DFT results

AlB2-type B2Nb [P6/mmm] was studied in PBEsol, where its cell volume (Z = 1) equals 27.29 Å³.
Within r2SCAN+SOC, intermetallic ZrTi2Ru3 [P4/mmm] is found to have a unit cell volume of 92.32 Å³ and a number of atoms in the cell of 6.
intermetallic YCuIn5 [P4/mmm] was studied in PBEsol, where its unit-cell volume (7 atoms) equals 157.5 Å³.
cesium tungsten oxide (Cs4WO5) [I4] was studied in PBEsol, where its volume of the unit cell (Z = 2) equals 454.4 Å³.